DFT results

* ScTiCoRh (#99): r2SCAN ε_2^inter(3 eV) 19, ε_2^inter(5 eV) 11